Simulation summary

crystal  symmetry  functional  result
LaNiPt  P-6m2  DFT (r2SCAN)  unit-cell volume (3 atoms) 63.42 Å³; volume per atom 21.14 Å³
BaNb₂O₆  Pbam, no. 55  hybrid DFT (HSE06)  volume of the unit cell (Z = 2) 248.8 Å³
VSn  P6/mmm, no. 191  DFT (LDA)  unit cell volume (6 atoms) 114.1 Å³
CrGa₂S₄  P3̄m1, no. 164  rVV10  unit-cell volume 145.7 Å³; number of atoms in the cell 7
AuSeCl  P-1  PET-OMat-S+D3(BJ) (machine-learned potential)  cell volume 157.5 Å³; number of atoms in the cell 6; volume per atom 26.24 Å³
In₄Al₂P₃Sb₃  P3m1, no. 156  DFT (r2SCAN)  cell volume (12 atoms) 341.3 Å³; volume per atom 28.44 Å³
HfHgZn  P6₃/mmc, no. 194  DFT (r2SCAN)  unit-cell volume (6 atoms) 110.8 Å³
Li₃BiO₃  R3̄, no. 148  DFT (r2SCAN)  cell volume V (hexagonal axes) 544.3 Å³; number of atoms in the cell 42
KCrMo₂O₈  P3̄m1, no. 164  DFT (r2SCAN)  conventional cell volume (Z = 1) 193.8 Å³; volume per atom 16.15 Å³
ZnAl2O4 spinel  Fd-3m  MACE-MPA-0+D3(BJ) (machine-learned potential)  volume of the unit cell (56 atoms) 536.7 Å³
Sr₂CaAl₂As₄  C2/m, no. 12  r2SCAN+rVV10  unit cell volume (18 atoms) 448.7 Å³
ordered Cd₀.₇₅Hg₀.₂₅S  Amm2, no. 38  CHGNet 0.3.0 (machine-learned potential)  cell volume V (16 atoms) 422.5 Å³
Hg₃PCl₃  P3̄m1, no. 164  DFT (r2SCAN)  unit-cell volume (14 atoms) 374.9 Å³; volume per atom 26.78 Å³
Mg2CdO3  Immm  OFR2  cell volume 127.8 Å³; number of formula units Z 2
Co₆ZrSiGe₅  P6̄m2, no. 187  PET-OMat-S (machine-learned potential)  unit-cell volume 169.8 Å³; number of atoms in the cell 13
BaTiNi2Sb2  R3m  DFT (PBEsol)  conventional cell volume (hexagonal axes) 395.3 Å³; number of formula units Z 3